First-principles data

1. Si0.34375Ge0.65625/Si0.1875Ge0.8125 on Si0.25Ge0.75(110): HSE06 + SOC electron barrier from the first layer into the second 0.087 eV, hole barrier from the first layer into the second -0.129 eV, theoretical first layer's gap 0.955 eV, theoretical second layer's gap 0.914 eV